DFT results

According to r2SCAN, Mg₄PtCu in #97 has a mean Bader atomic volume of magnesium of 8.9 Å3, a mean Bader atomic volume of platinum of 43.9 Å3 and a mean Bader atomic volume of copper of 29.5 Å3.

At the r2SCAN level, AgCuIrO₄ in #74 shows a magnetic polarization J of 0.13 T and a spin polarization of the density of states at the Fermi level of -60 %.